| compound | space group | functional | average QTAIM charge of Re [e] | average QTAIM charge of Se [e] | average QTAIM charge of S [e] |
|---|---|---|---|---|---|
| rhenium selenide sulfide | No. 2 | r2SCAN+rVV10 | 0.98 | -0.42 | -0.56 |